First-principles data

compound	space group	theory	remark	ΔH_mix relative to Ca3Al2As4 (C2/c) and Ca3Ga2As4 (C2/c) [meV/atom]
ordered Ca3Al0.5Ga1.5As4	P1, no. 1	SCAN	doubtful: it includes the strain energy of another functional's geometry	0.074